Calculated properties

Within r2SCAN meta-GGA, Cu2Ga3 (C2/c) is found to have an ε_2^inter(0.5 eV) of 116, an ε_2^inter(0.75 eV) of 67, an ε_2^inter(1 eV) of 53, an ε_2^inter(1.25 eV) of 50, an ε_2^inter(1.5 eV) of 39 and an ε_2^inter(2 eV) of 26. TlTi2Br6 (C2/m, #12) was studied in HSE06 hybrid DFT, where its max. abs. magnetic moment per Ti atom (within atomic spheres) equals 1.24 μB. K4CuSi2O7 (P-1) was studied in r2SCAN shifted to the HSE06 gap, where its index of refraction at 589 nm for light polarized 35° from the c-axis equals 1.53, its refractive index at 589 nm for light polarized at 24° to a equals 1.55 and its refractive index for 589 nm light polarised at an angle of 47° to the b-axis equals 1.63. BeSO4 (I-4) was studied in BEEF-vdW, where its a equals 4.555 Å and its cell length c equals 6.998 Å. In the lab, it shows a = 4.493, c = 6.894 Å (tetragonal). Within r2SCAN+rVV10 with HSE06 band edges, the cubic CsBr (110)/zircon-type HfSiO4 (100) heterojunction is found to have a valence band offset E_v(CsBr) − E_v(HfSiO4) of 1.12 eV and a conduction band offset E_c(CsBr) − E_c(HfSiO4) of -0.607 eV. Ba8RhPd2Ag (P2/m, #10) was studied in r2SCAN meta-GGA, where its modulus of rigidity equals 8.7 GPa, its E equals 22.6 GPa, its Poisson's ratio ν equals 0.30, its ρ equals 4.64 g/cm^3, its bulk modulus −V(∂P/∂V) equals 18.4 GPa and its universal anisotropy index A^U equals 0.22. Within r2SCAN+rVV10, CuN2F2 (C2/m, #12) (remark: without LO-TO splitting) is found to have a highest optical phonon frequency at Γ of 2414 1/cm. Within r2SCAN+rVV10, amorphous IGTO (In:Ga:Sn = 58:30:12) (remark: a learned potential made the glass) is found to have a harmonic specific heat at 500 K of 0.455 J/(g K) and a harmonic specific heat at 600 K of 0.468 J/(g K). Within r2SCAN meta-GGA, MgHf (R-3m, #166) is found to have a ρλ product along the least favorable axis of 31.7 ×10⁻¹⁶ Ω m². Ge2BiIn3Te8 (Pm, #6) was studied in rev-vdW-DF2, where its DOS within ~0.4 eV of E_F equals 0.294 states/eV per atom. Within r2SCAN+rVV10, GeSe (germanium selenide) (Pnnm, #58) is found to have a modulus of rigidity of 19 GPa and an E of 47 GPa. Within r2SCAN meta-GGA, ScNbAl4 (F-43m, #216) is found to have a free-carrier plasma frequency of 0.65 eV, an RMS Fermi velocity of 2.59 ×10⁵ m/s and a ρ_0λ product of 321 ×10⁻¹⁶ Ω m².